First-principles data

| Formula | Space group | Case | Theory | Mixing energy [meV/atom] | Interaction parameter [eV per shared site] | Net spin moment [μB/atom] | Density [g/cm³] | Volume above Vegard's law [%] |
|---|---|---|---|---|---|---|---|---|
| Ir0.75Pb0.25O2 | P42/mnm, no. 136 | substitutionally disordered alloy | r²SCAN | 46.5 | 0.744 | 0.02 | 11.01 | 0.3 |
| Ru0.031Sr0.969O | Fm-3m, no. 225 | substitutionally disordered alloy | r²SCAN | 10.6 | 0.703 | 0.00 | 5.12 | -0.5 |